DFT results

crystal & symmetry & case & method & result \\
\hline
gallium (Ga) & Cmce & [010]–[001] shear strain: +1.8% & DFT (r2SCAN) & electronic density of states near the Fermi level (within about 0.2 eV) 0.173 states/eV per atom; avg. Fermi velocity vF 8.526 10⁵ m/s; direction-averaged ωp 5.550 eV; orientationally averaged ρλ figure of merit 20.05 10⁻¹⁶ Ω m²; E_strained − E_unstrained 0.953 meV atom⁻¹; shearing stress (τ) 0.879 GPa \\
VZn3 & Pm-3m & - & rSCAN & electronic density of states near the Fermi level (within about 0.2 eV) 0.469 states/eV per atom; avg. Fermi velocity vF 3.831 10⁵ m/s \\